Computed values

| formula | symmetry | method | remark | result |
|---|---|---|---|---|
| RbAg2AuS2 | C2/m | r2SCAN+rVV10 shifted to the HSE06 gap | - | calculated offset of the absorption onset above the band gap 0.61 eV; E_onset (direct absorption, α = 10/μm) 3.25 eV; direct optical absorption coefficient α at λ = 589 nm 0.00 per μm; ideal solar cell efficiency for a 0.5 μm thick absorber with direct absorption only 3.7 % |
| Cu2ZrTe2Se | C2/m | r2SCAN shifted to the HSE06 gap | - | calculated offset of the absorption onset above the band gap 0.21 eV; E_onset (direct absorption, α = 10/μm) 1.65 eV; direct optical absorption coefficient α at λ = 589 nm 20 per μm; ideal solar cell efficiency for a 0.5 μm thick absorber with direct absorption only 19.9 % |
| LaInOSe2 | P4/nmm | r2SCAN shifted to the HSE06 gap | - | calculated offset of the absorption onset above the band gap 0.28 eV; E_onset (direct absorption, α = 10/μm) 3.17 eV; direct optical absorption coefficient α at λ = 589 nm 2.1 per μm; ideal solar cell efficiency for a 0.5 μm thick absorber with direct absorption only 19.0 % |
| Ac2MnNpO8 | P-1 | r2SCAN shifted to the HSE06 gap | - | calculated offset of the absorption onset above the band gap 0.04 eV; E_onset (direct absorption, α = 10/μm) 3.43 eV; direct optical absorption coefficient α at λ = 589 nm 0.00 per μm; ideal solar cell efficiency for a 0.5 μm thick absorber with direct absorption only 10.1 % |
| K2ThBr8 | C2/m | r2SCAN+rVV10 shifted to the HSE06 gap | - | calculated offset of the absorption onset above the band gap 0.53 eV; E_onset (direct absorption, α = 10/μm) 3.71 eV; direct optical absorption coefficient α at λ = 589 nm 0.00 per μm |
| Ba2GeS5 | Cm | r2SCAN+rVV10 shifted to the HSE06 gap | - | calculated offset of the absorption onset above the band gap 0.41 eV; E_onset (direct absorption, α = 10/μm) 3.96 eV; direct optical absorption coefficient α at λ = 589 nm 0.00 per μm; ideal solar cell efficiency for a 0.5 μm thick absorber with direct absorption only 6.4 % |
| Li4Cu3CrO8 | R-3m | r2SCAN shifted to the HSE06 gap | - | calculated offset of the absorption onset above the band gap 0.01 eV; E_onset (direct absorption, α = 10/μm) 1.76 eV; ideal solar cell efficiency for a 0.5 μm thick absorber with direct absorption only 29.9 % |
| K2LaNb6Cl18 | R-3 | r2SCAN shifted to the HSE06 gap | - | calculated offset of the absorption onset above the band gap 0.05 eV; E_onset (direct absorption, α = 10/μm) 1.81 eV; ideal solar cell efficiency for a 0.5 μm thick absorber with direct absorption only 14.8 % |
| Tl2Zr2SnSe6 | C2/m | r2SCAN+rVV10 shifted to the HSE06 gap | - | calculated offset of the absorption onset above the band gap 0.36 eV; E_onset (direct absorption, α = 10/μm) 1.96 eV; direct optical absorption coefficient α at λ = 589 nm 17 per μm; ideal solar cell efficiency for a 0.5 μm thick absorber with direct absorption only 20.1 % |
| Y3BiSe6 | P2_1/m | r2SCAN+rVV10 shifted to the HSE06 gap | - | calculated offset of the absorption onset above the band gap 0.17 eV; E_onset (direct absorption, α = 10/μm) 2.80 eV; direct optical absorption coefficient α at λ = 589 nm 0.00 per μm; ideal solar cell efficiency for a 0.5 μm thick absorber with direct absorption only 15.2 % |
| K3Dy3PaS8 | R-3m | r2SCAN+rVV10 shifted to the HSE06 gap | 4f levels left out | calculated offset of the absorption onset above the band gap 0.17 eV; E_onset (direct absorption, α = 10/μm) 4.63 eV; direct optical absorption coefficient α at λ = 589 nm 2.1 per μm; ideal solar cell efficiency for a 0.5 μm thick absorber with direct absorption only 16.1 % |
| potassium pentaselenide (K2Se5) | C2/m | r2SCAN+rVV10 shifted to the HSE06 gap | - | calculated offset of the absorption onset above the band gap 0.41 eV; E_onset (direct absorption, α = 10/μm) 1.91 eV; ideal solar cell efficiency for a 0.5 μm thick absorber with direct absorption only 19.8 % |